DFT results

amorphous SiO2/largely crystalline HfO2 with an oxide layer of 75% Sr and 25% B / DFT (r2SCAN) (remark: a learned potential made the glass) / ΔVth: -0.932 V / added thickness: 2.356 Å / energy per cation relative to the crystalline oxide: -0.933 eV
amorphous SiO2/largely crystalline HfO2 with a mixed oxide layer of 75% Mg and 25% Ca / DFT (r2SCAN) (remark: a learned potential made the glass) / ΔVth: -0.391 V / added thickness: 1.641 Å / energy per cation relative to the crystalline oxide: -0.111 eV